With r2SCAN, we obtain for tetragonal Cu3Pb (I4/mmm) a unit cell volume of 121.1 Å³, a number of atoms in the cell of 8 and a volume per atom of 15.13 Å³.
With LDA, we obtain for rhombohedral GeSiCSn (R3m) a unit cell volume (hexagonal axes) of 203.9 Å³ and a number of formula units Z of 3.
Calculations on tetragonal Ba2ZrSnO6 (P4/mmm) with CHGNet 0.3.0 (machine-learned potential) yield a unit cell volume of 150.7 Å³, a number of atoms in the cell of 10 and a volume per atom of 15.07 Å³.
Calculations on orthorhombic Ag2RaGeTe4 (I222) with r2SCAN yield a unit cell volume of 549.8 Å³ and a number of formula units Z of 2.
Calculations on tetragonal Th2B3S2 (I4/mmm) with r2SCAN yield a unit cell volume (Z = 4) of 481.9 Å³ and a volume per atom of 17.21 Å³.
Calculations on tetragonal BaLaMnH6 (P4/nmm) with PBE yield a unit cell volume (18 atoms) of 220.9 Å³.
Calculations on hexagonal krypton (P63/mmc) with r2SCAN+rVV10 yield a unit cell volume (2 atoms) of 86.39 Å³.
With HSE06, we obtain for rhombohedral Ag24(AsO4)7(PO4) (R3) a unit cell volume (hexagonal axes) of 2834 Å³ and a number of atoms in the cell of 192.
Calculations on hexagonal ScNi2Ga3 (P6/mmm) with r2SCAN yield a unit cell volume of 87.18 Å³, a number of atoms in the cell of 6 and a volume per atom of 14.53 Å³.
With MACE-MPA-0 (machine-learned potential), we obtain for tetragonal BaGeO2S (P4/mmm) a unit cell volume (Z = 1) of 84.54 Å³.
With r2SCAN+rVV10, we obtain for orthorhombic FeCoNiZnN (Pmmm) a unit cell volume (5 atoms) of 52.68 Å³ and a volume per atom of 10.54 Å³.
With PET-OMAD-S (machine-learned potential), we obtain for 4H-zinc sulfide (P63mc) a unit cell volume of 153.8 Å³, a number of atoms in the cell of 8 and a volume per atom of 19.23 Å³.
With r2SCAN, we obtain for hexagonal ordered Mg0.5Zn0.5Se (P-6m2) a unit cell volume of 94.02 Å³ and a number of atoms in the cell of 4.
With PBE+U, we obtain for cubic strontium titanate a unit cell volume of 62.38 Å³ and a number of atoms in the cell of 5.
Calculations on Si (P43212) with LAK yield a unit cell volume of 224.4 Å³ and a number of atoms in the cell of 12.
With revPBE+D3, we obtain for Cu3Au-type Pd3Pb a unit cell volume of 65.28 Å³, a number of atoms in the cell of 4 and a volume per atom of 16.32 Å³.
Calculations on GaSbSeTe2 (Cm) with rVV10 yield a unit cell volume (Z = 2) of 314.0 Å³.
Calculations on Mg4SeTe3 (R3m) with MACE-MPA-0 (machine-learned potential) yield a unit cell volume (hexagonal axes) of 777.1 Å³, a number of formula units Z of 3 and a volume per atom of 32.38 Å³.
Calculations on rhombohedral Mn2PdNiSb2 (R3m) with MACE-MPA-0 (machine-learned potential) yield a unit cell volume (hexagonal axes) of 337.3 Å³ and a number of atoms in the cell of 18.
With r2SCAN, we obtain for monoclinic CsCu6O8 (C2/m) a unit cell volume (30 atoms) of 580.5 Å³.
Calculations on Rb2SrCd2S4 (C2/m) with PET-OMAD-S (machine-learned potential) yield a unit cell volume (Z = 2) of 501.8 Å³ and a volume per atom of 27.88 Å³.
Calculations on AgIn2N (P4/mmm) with PBE+D3(BJ) yield a unit cell volume of 99.30 Å³ and a number of atoms in the cell of 4.
Calculations on Na2SnZrTe4 (P2/m) with LDA yield a unit cell volume of 230.1 Å³ and a number of formula units Z of 1.
With MACE-MPA-0 (machine-learned potential), we obtain for rhombohedral Zr6O3N (R3) a unit cell volume (hexagonal axes, Z = 3) of 444.7 Å³.
Calculations on cubic zinc phosphide (Ia-3) with r2SCAN yield a unit cell volume of 1461 Å³, a number of atoms in the cell of 80 and a volume per atom of 18.26 Å³.
With HSE06, we obtain for wurtz-stannite Ag2CdSiS4 a unit cell volume of 360.2 Å³ and a number of formula units Z of 2.
With r2SCAN, we obtain for orthorhombic CrMnB3 (Cmcm) a unit cell volume (20 atoms) of 191.2 Å³.
With EAM (force field), we obtain for cubic Ti7Co (Pm-3) a unit cell volume (Z = 1) of 138.0 Å³.
Calculations on trigonal magnesium tin nitride (P3m1) with PBEsol yield a unit cell volume (4 atoms) of 56.15 Å³ and a volume per atom of 14.04 Å³.
With r2SCAN, we obtain for PrZr2Ir2 (I4/mmm) a unit cell volume (Z = 2) of 226.2 Å³ and a volume per atom of 22.62 Å³.
With HSE06, we obtain for orthorhombic Al2Cu (Pmmm) (remark: doubtful: it relaxed to a cell whose proportions differ from the given one's by over 8%) a unit cell volume of 87.57 Å³ and a number of formula units Z of 2.
With r2SCAN, we obtain for cubic Tl2TiCl6 (Fm-3m) a unit cell volume of 956.5 Å³ and a number of formula units Z of 4.